At the r²SCAN+rVV10 level, W4Te3SSe4 [Pm] shows a conventional cell volume of 269.1 Å³ and a number of formula units Z of 1.

At the MACE-MPA-0+D3(BJ) (machine-learned potential) level, Hf3S4Se2 [Cm, #8] shows a conventional cell volume of 402.2 Å³ and a number of formula units Z of 2.

At the PET-OMat-S (machine-learned potential) level, Al2InBi3 [P6/mmm, #191] shows a conventional cell volume (Z = 1) of 169.8 Å³.

According to r2SCAN meta-GGA, Ta6Au2C3 [R-3m, #166] has a conventional cell volume (hexagonal axes, 66 atoms) of 957.7 Å³.

According to r2SCAN meta-GGA, Zr5AlSn3 [P63/mcm, #193] has a conventional cell volume of 387.7 Å³ and a number of formula units Z of 2.

According to SCC-DFTB (tight binding), open-framework Si (Si24) has a conventional cell volume of 527.8 Å³ and a number of atoms in the cell of 24.

At the vdW-DF2 level, LaAu2Ge2 [I4/mmm] shows a conventional cell volume (Z = 2) of 242.6 Å³.

According to r2SCAN meta-GGA, Nd11Ir4Tl9 [Cmmm, #65] has a conventional cell volume of 1288 Å³, a number of atoms in the cell of 48 and a volume per atom of 26.83 Å³.

According to r2SCAN meta-GGA, PdSi6As2 [R-3m, #166] has a conventional cell volume (hexagonal axes) of 545.7 Å³ and a number of formula units Z of 3.

According to revPBE, Na2ZnGe2S6 [Cc, #9] (remark: it relaxed far from the starting structure) has a conventional cell volume of 1141 Å³ and a number of formula units Z of 4.

According to vdW-DF2, delafossite AgInO2 has a conventional cell volume (hexagonal axes, Z = 3) of 195.4 Å³ and a volume per atom of 16.28 Å³.

At the r2SCAN meta-GGA level, Li2In2SiS6 [Cc] shows a conventional cell volume (44 atoms) of 983.0 Å³.

According to GGA-PBEsol, Pb5Ge2Si3 [Imm2, #44] has a conventional cell volume (20 atoms) of 588.4 Å³.

According to HSE06 hybrid DFT, Ta5Ti3C4 [Cm, #8] has a conventional cell volume (Z = 2) of 322.4 Å³.

According to DFT-LDA, HfZrNi2Sn2 [R3m, #160] has a conventional cell volume (hexagonal axes, 18 atoms) of 322.4 Å³.

At the r2SCAN meta-GGA level, Sc2MgNi2 [P4/mbm] shows a conventional cell volume (Z = 2) of 170.7 Å³.

According to mBEEF, chalcopyrite CuAlS2 has a conventional cell volume (Z = 4) of 295.7 Å³.

At the r²SCAN+D4 level, wurtzite BP shows a conventional cell volume (4 atoms) of 46.20 Å³.

At the PET-OMAD-S (machine-learned potential) level, Pb4S3Te [P-1] shows a conventional cell volume of 220.4 Å³, a number of atoms in the cell of 8 and a volume per atom of 27.55 Å³.

At the r²SCAN+U level, alpha-CoV2O6 [C2/m, #12] shows a conventional cell volume of 200.9 Å³ and a number of atoms in the cell of 18.

At the r2SCAN meta-GGA level, Al5P3As2 [I-4m2, #119] shows a conventional cell volume of 429.0 Å³, a number of formula units Z of 2 and a volume per atom of 21.45 Å³.

According to r²SCAN+rVV10, LiScBr4 [P2/m, #10] has a conventional cell volume (6 atoms) of 158.6 Å³ and a volume per atom of 26.44 Å³.

At the GGA-PBEsol level, InGa3O6 [R3, #146] shows a conventional cell volume (hexagonal axes) of 312.0 Å³ and a number of atoms in the cell of 30.

At the r²SCAN+SOC level, Nb4WMo3 [P4/mmm] shows a conventional cell volume (8 atoms) of 133.8 Å³.

According to r2SCAN meta-GGA, Mn2Fe9Co9 [P4/mmm, #123] has a conventional cell volume of 229.2 Å³, a number of formula units Z of 1 and a volume per atom of 11.46 Å³.

According to r²SCAN+rVV10, Rb2MoSe4 [Pnma] has a conventional cell volume of 928.2 Å³ and a number of atoms in the cell of 28.

At the DFT-LDA level, CuPt-ordered Ga2PAs [R3m, #160] shows a conventional cell volume (hexagonal axes) of 251.2 Å³ and a number of formula units Z of 3.

At the r²SCAN+rVV10 level, tetradymite (Bi2Te2S) shows a conventional cell volume (hexagonal axes) of 478.9 Å³, a number of atoms in the cell of 15 and a volume per atom of 31.93 Å³.

At the SevenNet-0 (machine-learned potential) level, Mg4ZnNi3O8 [P-6m2, #187] shows a conventional cell volume of 183.3 Å³, a number of formula units Z of 1 and a volume per atom of 11.46 Å³.

According to HSE12s, Mg3Y6Al2In [Immm, #71] has a conventional cell volume of 612.3 Å³ and a number of formula units Z of 2.

According to DFT-LDA, Pd2InF8 [C2/m, #12] has a conventional cell volume (Z = 2) of 272.9 Å³.

At the MACE-MPA-0 (machine-learned potential) level, ZrHfSe4 [P-4m2] shows a conventional cell volume of 145.0 Å³ and a number of atoms in the cell of 6.